Computed values

r²SCAN+rVV10 gives Cd2Re6Mo2Ti9 (space group I4/mmm) a net magnetization of 0.00 Bohr magnetons per atom.